According to hybrid DFT (HSE06), Ni7 Pt1 (P-6m2) (remark: doubtful: the cell isn't fully relaxed; another spin order may be lower) has a net moment of 6.66 μB/formula unit. At the DFT (r2SCAN) level, I5 In1 Sn2 (I4/mcm) shows a net moment of 0.00 μB/formula unit. At the HSE06+D3 level, C14 HfMn2 (remark: in its own antiferromagnetic order) shows a net moment of 0.00 μB/formula unit. At the HSEsol level, cubic lanthanum ferrite (Pm-3m) (remark: another spin order may be lower) shows a net moment of 5.00 μB/formula unit.